First-principles data

Task: estimate the LDA result for romarchite (SnO).
Answer: volume of the conventional unit cell 67.78 Å³ and number of atoms in the cell 4

Q: What does LDA give for GaZnAgAs2 (P2/m)?
A: The volume of the conventional unit cell (Z = 1) is 93.55 Å³.

Task: estimate the PET-OMat-S (machine-learned potential) result for Ti2NbMo3N6 (R3).
Answer: volume of the conventional unit cell (hexagonal axes, Z = 3) 364.9 Å³ and volume per atom 10.14 Å³

Q: What does PBEsol give for Au$_{6}$Mg$_{3}$Ca$_{2}$Li (Cmmm) (remark: doubtful: it relaxed to a cell whose proportions differ from the given one's by over 8%)?
A: The volume of the conventional unit cell (Z = 2) is 456.6 Å³.

Q: What does r2SCAN give for GaPt$_{5}$ (Cmmm)?
A: The volume of the conventional unit cell is 180.7 Å³, the number of formula units Z is 2 and the volume per atom is 15.06 Å³.

Task: estimate the rev-vdW-DF2 result for GaIn$_{2}$AlSe$_{2}$S$_{2}$ (Cm).
Answer: volume of the conventional unit cell 382.2 Å³ and number of formula units Z 2

Task: estimate the PET-OMat-S (machine-learned potential) result for SnSi6C7 (Imm2).
Answer: volume of the conventional unit cell 313.5 Å³ and number of formula units Z 2

Task: estimate the PBEsol result for IrLiRb$_{2}$I$_{2}$Br$_{4}$ (C2/m).
Answer: volume of the conventional unit cell 643.1 Å³ and number of atoms in the cell 20

Task: estimate the r2SCAN result for Ga6As3P2Sb (Cm).
Answer: volume of the conventional unit cell 553.1 Å³ and number of formula units Z 2

Q: What does r2SCAN give for Ag (Im-3m)?
A: The volume of the conventional unit cell (2 atoms) is 34.99 Å³.

Q: What does r2SCAN give for Cr$_{3}$B$_{2}$ (P4/mbm)?
A: The volume of the conventional unit cell (Z = 2) is 88.90 Å³ and the volume per atom is 8.890 Å³.

Q: What does r²SCAN+U give for Ce$_{2}$SiO$_{4}$Se (Pbcm)?
A: The volume of the conventional unit cell (Z = 4) is 507.8 Å³ and the volume per atom is 15.87 Å³.

Q: What does PET-OMat-S (machine-learned potential) give for L12 Ir$_{3}$Ta (Pm$\bar{3}$m)?
A: The volume of the conventional unit cell is 60.43 Å³ and the number of formula units Z is 1.

Q: What does BEEF-vdW give for Ir$_{4}$BaSi$_{4}$ (I4/m)?
A: The volume of the conventional unit cell is 324.5 Å³, the number of atoms in the cell is 18 and the volume per atom is 18.03 Å³.

Q: What does optB88-vdW give for MoTiN (P4/nmm)?
A: The volume of the conventional unit cell (6 atoms) is 72.05 Å³ and the volume per atom is 12.01 Å³.

Q: What does AM05 give for Cd$_{2}$MgAsClI$_{2}$ (Pm)?
A: The volume of the conventional unit cell is 245.7 Å³ and the number of formula units Z is 1.

Q: What does r²SCAN+rVV10 give for Tl$_{8}$Br$_{3}$Cl$_{4}$ (C2/m)?
A: The volume of the conventional unit cell (Z = 2) is 1044 Å³ and the volume per atom is 34.79 Å³.

Task: estimate the r2SCAN result for Ag$_{2}$Yb (Imma).
Answer: volume of the conventional unit cell 266.9 Å³ and number of atoms in the cell 12

Q: What does LDA give for beta-ZnNi (Pm$\bar{3}$m)?
A: The volume of the conventional unit cell is 22.26 Å³ and the number of formula units Z is 1.

Task: estimate the PET-MAD-S 1.6+D3(BJ) (machine-learned potential) result for AlAgCs$_{2}$F$_{6}$ (Fm$\bar{3}$m).
Answer: volume of the conventional unit cell (40 atoms) 646.1 Å³

Task: estimate the PBE+D3(BJ) result for SnLa$_{3}$ (Pm$\bar{3}$m).
Answer: volume of the conventional unit cell 122.2 Å³ and number of atoms in the cell 4

Q: What does PBEsol give for GaPt$_{2}$Mg (I4/mmm)?
A: The volume of the conventional unit cell is 118.3 Å³, the number of atoms in the cell is 8 and the volume per atom is 14.79 Å³.

Task: estimate the HSE06 result for B19 WIr (Pmma).
Answer: volume of the conventional unit cell (4 atoms) 58.86 Å³ and volume per atom 14.72 Å³

Q: What does PBE give for Ag$_{2}$CaP$_{2}$ (I4/mmm)?
A: The volume of the conventional unit cell (Z = 2) is 193.9 Å³.

Task: estimate the PBEsol result for ordered CaPbTe$_{1.5}$S$_{0.5}$ (I4/mmm).
Answer: volume of the conventional unit cell (16 atoms) 490.6 Å³ and volume per atom 30.66 Å³

Task: estimate the r2SCAN result for Sc2InGa (Pmmm).
Answer: volume of the conventional unit cell 81.84 Å³ and number of formula units Z 1

Q: What does SevenNet-l3i5 (machine-learned potential) give for HgCd$_{2}$Te$_{3}$ (Imm2)?
A: The volume of the conventional unit cell (Z = 2) is 439.0 Å³.

Q: What does r2SCAN give for cubic AlSb?
A: The volume of the conventional unit cell (Z = 4) is 236.5 Å³.

Q: What does TPSS give for zinc-blende SrO (F-43m)?
A: The volume of the conventional unit cell (Z = 4) is 176.9 Å³.

Task: estimate the r²SCAN+rVV10 result for MgLu$_{4}$Cs$_{2}$Te$_{8}$ (Pmma).
Answer: volume of the conventional unit cell (30 atoms) 1023 Å³ and volume per atom 34.10 Å³

Task: estimate the PBEsol+D3(BJ) result for Ba$_{2}$Si$_{3}$O$_{8}$ (P2$_{1}$).
Answer: volume of the conventional unit cell 777.8 Å³ and number of atoms in the cell 52

Q: What does PBE give for AlGa$_{2}$As$_{3}$ (P3m1)?
A: The volume of the conventional unit cell (Z = 1) is 142.2 Å³ and the volume per atom is 23.69 Å³.